Computed values

Task: estimate the DFT-r2SCAN result for ZnZr2F11 in C2/c.
Answer: magnetisation 0.061 T